Computed values

r2SCAN run on Pa15SnN16 [Im-3m, cubic] finished: formation energy = -1.62 eV/atom
PET-OMat-S (machine-learned potential) run on Sc4BiSb3Se4 [I4mm, tetragonal] finished: formation energy = -1.06 eV/atom
r2SCAN+rVV10 run on Fr2KTmCl6 [Fm-3m, cubic] finished: formation energy = -2.54 eV/atom
r2SCAN run on MnCu4Sn [F-43m, cubic] finished: formation energy = -0.04 eV/atom
r2SCAN+rVV10 run on Hf3C2O [C2/m, monoclinic] finished: formation energy = -1.72 eV/atom
r2SCAN run on UCu5 [F-43m, cubic] finished: formation energy = 0.02 eV/atom
MS2 run on MoPt3NiSi7 [Pmm2, orthorhombic] (remark: doubtful: it includes the strain energy of another functional's geometry) finished: formation energy = -0.17 eV/atom
HSE06 run on MgLaNi2As2 [P-3m1, trigonal] finished: formation energy = -0.92 eV/atom